Within r2SCAN, the Li-Pd-Cu compound LiPdCu6 [P4/nmm] (superlattice with 2/2 periodicity) is found to have a density of states within about 0.4 eV of the Fermi level of 0.303 states/eV per atom.